r2SCAN+rVV10 with HSE06 band edges predicts that Ca₃WO₆(001) contacted by Cu(100) (remark: this method failed a lab check: a barrier's change between two metals on one substrate) has an n-SBH of 0.974 eV and a p-SBH of 3.65 eV.
HSE06+SOC predicts that the GaAs/MgS interface on a (110) MgS substrate has a hole barrier from GaAs into MgS of 2.69 eV, a calculated band gap Eg of GaAs of 1.31 eV and a calculated band gap Eg of MgS of 4.54 eV.
DFT-PBEsol gives the (112̄0) surface plane of Ti₂NAs (R3m) (6.3 Å film) an average DOS within approximately ±0.2 eV of the Fermi level of 0.575 states/eV per atom.
DFT-r2SCAN gives intermetallic Ti₂RuIr (P4/mmm) a N_3d(EF) of Ti in states/(eV·Ti atom) of 0.81, a N_4d(EF) of Ru in states/(eV·Ru atom) of 0.46 and a N_5d(EF) of Ir in states/(eV·Ir atom) of 0.37.
DFT-r2SCAN gives intermetallic MgNi₂Ga₂ (P3̄m1) an electric field gradient Vzz at Mg of 2.90 ×10²¹ V/m², a quadrupole asymmetry parameter for magnesium of 0.00, a magnitude of e²qQ/h at the Mg site of 13.9 MHz, a highest ν_NQR(Mg) of 4.18 MHz, an electric field gradient Vzz at Ga of -9.76 ×10²¹ V/m² and a quadrupole asymmetry parameter for gallium of 0.00.
DFT-r2SCAN gives alpha-gallium oxide (+2% biaxial strain in the (10-10) plane) a softest optical mode frequency at q = 0 (negative if unstable) of 146.9 cm-1, a lattice thermal conductivity at 300 K, averaged over x, y and z of 11.28 W/(m·K), an in-plane (⊥ c) lattice thermal conductivity at 300 K of 10.52 W/(m·K), a lattice thermal conductivity parallel to c (300 K) of 12.80 W/(m·K) and an average lattice thermal conductivity of the isotopically pure crystal at 300 K of 11.35 W/(m·K). Experiment gives unstrained Ga2O3 (β, C2/m) a thermal conductivity of 0.2 W/(cm K) and a thermal conductivity of 21 W/(m K).
r2SCAN+rVV10 predicts that ZrTaSn2S8 (P2/m) has an average DOS within approximately ±0.4 eV of the Fermi level of 0.197 states/eV per atom.
DFT-r2SCAN predicts that Li3PmTb2Se6 (C2/m) (remark: 4f levels left out) has a formation energy relative to the convex hull of 1 meV atom⁻¹ and a ρ_calc of 5.58 g/cc.